ScLi2Rb3F9 (P-3m1) by DFT-HSE06 => highest F on-site moment magnitude within atom-centered spheres 0.34 μ_B
Ru2SrBa3O9 (C2/c), (010) face, outermost layer half a layer of Ba2Sr2, subsurface O, from the bulk band edges by DFT-HSE06 => surface ionization potential 3.92 eV
Li2PdY3 (P4/mmm) by MS-PBEl (remark: doubtful: it includes the strain energy of another functional's geometry) => heat of formation -0.23 eV atom⁻¹
La5SrAs6 (C2/m) by r²SCAN+rVV10 => imaginary part of the interband dielectric function at 3 eV 5.5, imaginary part of the interband dielectric function at 5 eV 7.9
MnMg2N2 (C2/m), absolute temperature 300 K by DFT-r2SCAN => median MFP of heat-carrying phonons 66 nm, thermal-conductivity-weighted median phonon group velocity 4.4 km s⁻¹, thermal-conductivity-weighted median phonon lifetime 15 ps
(GaxAl1−x)2O3 (x = 0.625) (C2/m), random-alloy phase by DFT-r2SCAN => average volume per atom 10.1 Å³/atom
MgLu2SnO6 (R-3) by DFT-PBEsol => computed smallest valence-to-conduction band gap at the same k-point 3.715 eV
a-As39Te37Sb16Ge8 by r²SCAN+rVV10 (remark: a learned potential made the glass; this method failed its lab check; its conductivities tend to be low) => Allen–Feldman thermal conductivity κ_AF at T = 600 K 0.151 W/(m·K)
Ba2As2O7 (P-1) by DFT-r2SCAN => DOS effective mass m_d* of the conduction band 0.51 m_e, 300 K effective density of conduction-band states N_C 9.1e+18 per cm³, energy distance from the lowest conduction band to the next 0.70 eV, hole effective mass 40 m_e, m*_DOS,h 14 m_e, N_v at 300 K 1.3e+21 per cm³
MnPd2Li (Fm-3m) by LDA (VWN) => average DOS within approximately ±0.2 eV of the Fermi level 0.310 states/eV per atom, mean carrier speed at the Fermi energy 5.991 10⁵ m/s, degree of spin polarisation around E_F -6.10 %, maximum local spin moment 3.747 μ_B
Co5HfSc2B2 (P4/mbm) by DFT-r2SCAN => first-neighbor distance r(Co–B) 2.07 Å, first-neighbor distance r(Sc–B) 2.61 Å, first-neighbor distance r(Hf–Co) 2.62 Å
HfCe2Na3S6 (C2/m) by DFT-HSE06 => computed electronic band gap 0.00 eV
double-layer MoO3 by r²SCAN+rVV10 => work of separation 0.393 J m⁻², interfacial shear stiffness 76.7 GPa/nm, interlayer gap between outermost atomic planes 0.696 Å
Mo5Nb6Si (Immm) by DFT-r2SCAN => imaginary part of the interband dielectric function at 0.5 eV 79, imaginary part of the interband dielectric function at 0.75 eV 77, imaginary part of the interband dielectric function at 1 eV 55, imaginary part of the interband dielectric function at 1.25 eV 46, imaginary part of the interband dielectric function at 1.5 eV 46, imaginary part of the interband dielectric function at 2 eV 33
TiSc2P3 (C2/m) by DFT-r2SCAN => second-order elastic constant C46 24.0 GPa
Ni7Mn (Fm-3m), under biaxial strain of -1.5% in the (001) plane by DFT-r2SCAN => lowest ω_opt(Γ) (< 0 if imaginary) 136.6 cm-1
HgCd5S4Te2 (P1) by DFT-HSE06 => lowest ω_opt(Γ) (< 0 if imaginary) 33.69 cm-1
Cd3MgSe3Te (P3m1) by DFT-PBEsol => crystallographic density D_x 5.168 g/cm3, avg. NN distance r_NN 2.636 Å, cell parameter a 4.361 Å, unit-cell parameter c 14.16 Å, mean distance between the cadmium site and the 4 closest atoms 2.690 Å
Pt2Pd3Ni (P4/mmm), (102) face by DFT-r2SCAN => work function 5.08 eV
SiTe (R3m), temperature: 300 by Boltzmann equation in r²SCAN+rVV10 => ⟨Γ/ω⟩ (phonon BTE, r2SCAN, 300 K) 2.09 %, ratio of coherence conductivity κ_c to total lattice thermal conductivity κ_L at 300 K (BTE with the r2SCAN functional) 1.66 %
OsNaRbF6 (P312) by DFT-r2SCAN => energy above hull (E_hull) 50 meV/atom, cohesion energy 4.15 eV atom⁻¹, crystallographic density D_x 4.11 g/cm3, heat of formation with spin-orbit effects included -2.469 eV atom⁻¹
PdSr2H4 (I4/mmm) by MACE-MPA-0 (machine-learned potential) => arithmetic mean of the Voigt and Reuss shear moduli 19.57 GPa, E_VRH 50.17 GPa, C11 74.60 GPa, C12 13.00 GPa, C13 25.58 GPa, C33 67.67 GPa
AgIr2S4 (Fd-3m) by DFT-r2SCAN => second-order elastic constant C11 147 GPa, second-order elastic constant C12 98.6 GPa, second-order elastic constant C44 36.3 GPa
a-Si0.5C0.5 (density 2.591 g/cm³) by r²SCAN with HSE06's shift (remark: a learned potential made the glass; this method failed a lab check: refractive index) => refractive index n at λ = 633 nm 2.956